First-principles data

Calculations on TaB2(0001) (P6/mmm)/SrAl4O7(100) (C2/c) with r²SCAN+rVV10 yield a d_min (film–substrate) of 2.12 angstrom and a dipole-induced potential shift at the interface of 3.33 eV.
Calculations on P-62m TaN(11-20) on F-43m CuI(100) with r²SCAN+rVV10 yield a d_min (film–substrate) of 1.87 angstrom.